Computed values

formula, symmetry, functional, average distance from the Si site to its 12 nearest neighbors [angstrom]
In2Si, C2/m, GGA-PBEsol, 3.071